Simulation summary

Formula, Symmetry, Theory, Result
cubic Zr3TiN4, "Pm-3m, No. 221", PET-OMat-S (machine-learned potential), volume of the unit cell 92.89 Å³; number of atoms in the cell 8; volume per atom 11.61 Å³
EuMgGa, Pnma, DFT (PBE), volume of the unit cell 306.1 Å³; number of atoms in the cell 12
hexagonal V5CoB12, "P6/mmm, No. 191", DFT (r2SCAN), volume of the unit cell (Z = 1) 139.7 Å³; volume per atom 7.760 Å³
HoCo2BSi, Cmcm, DFT (PBE), volume of the unit cell 267.6 Å³; number of formula units Z 4
LiNbO3-type MgTiO3, R3c, LDA+U, volume of the unit cell (hexagonal axes) 297.4 Å³; number of formula units Z 6; volume per atom 9.912 Å³
hexagonal BaCdOTe, "P63mc, No. 186", r2SCAN+rVV10, volume of the unit cell (Z = 2) 222.6 Å³
pyrochlore cadmium pyroantimonate, -, DFT (r2SCAN), volume of the unit cell (Z = 8) 1092 Å³
trigonal Mg2CuO3, "P-3m1, No. 164", DFT (PBEsol), volume of the unit cell (6 atoms) 56.03 Å³
Ba2BiScO6, Fm-3m, r2SCAN+rVV10, volume of the unit cell 583.2 Å³; number of atoms in the cell 40
orthorhombic TaNb3C4, "Pmmm, No. 47", DFT (PBEsol), volume of the unit cell 87.98 Å³; number of formula units Z 1
cubic V4C, "Pm-3m, No. 221", DFT (PBEsol), volume of the unit cell 60.51 Å³; number of atoms in the cell 5
La2O3, Pnma, DFT (PBEsol), volume of the unit cell 308.9 Å³; number of formula units Z 4; volume per atom 15.45 Å³
orthorhombic TaZr2Mn, "Immm, No. 71", DFT (r2SCAN), volume of the unit cell (Z = 2) 145.1 Å³; volume per atom 18.14 Å³
orthorhombic PdCo2, "Immm, No. 71", DFT (PBEsol), volume of the unit cell (6 atoms) 71.60 Å³
rhombohedral indium(II) selenide, -, r2SCAN+D3(BJ), "volume of the unit cell (hexagonal axes, Z = 6) 354.8 Å³; volume per atom 29.56 Å³"
BaAg2Cl8, I422, DFT (PBEsol), volume of the unit cell (22 atoms) 617.3 Å³